Simulation summary

When CsAcNb2O7 (space group No. 123) is calculated with r2SCAN, harmonic, at constant volume, the harmonic heat capacity C_V at 298 K (r2SCAN) is 220 J/(mol K).